When Ir2 S1 Si3 [P21, monoclinic] is calculated with HSEsol, the volume of the unit cell is 180.4 Å³ and the number of formula units Z is 2. We ran r2SCAN meta-GGA on Ge1 H1 Rh1 Sr1 [P4/nmm, tetragonal] and found that its cell volume (Z = 2) is 146.6 Å³. We ran PET-OMAD-S (machine-learned potential) on Ruddlesden-Popper barium orthostannate and found that its unit cell volume is 227.9 Å³, its number of formula units Z is 2 and its volume per atom is 16.28 Å³. When Ba3Hf2O6(O2) [C2/m] is calculated with HSE06 hybrid DFT, the cell volume (Z = 4) is 783.1 Å³. When Mo15 O48 Po1 Y16 [P-1, triclinic] is calculated with r2SCAN+U, the volume of the unit cell is 1002 Å³, the number of atoms in the cell is 80 and the volume per atom is 12.52 Å³. We ran r2SCAN meta-GGA on ScTiN [Pmc21] and found that its volume of the unit cell is 169.3 Å³ and its number of formula units Z is 4. When HfNbCN [R3m] is calculated with SevenNet-l3i5 (machine-learned potential), the volume of the unit cell (hexagonal axes, 12 atoms) is 140.1 Å³ and the volume per atom is 11.67 Å³. We ran r2SCAN+D3(BJ) on C2H6Zn [P21/c] and found that its cell volume V is 166.8 Å³ and its number of formula units Z is 2.